Calculated properties

| Compound | Space group | Method | Remark | Highest optical phonon frequency at Γ [1/cm] |
|---|---|---|---|---|
| monoclinic GeBiTe2Se | C2 | rVV10 | without LO-TO splitting | 272 |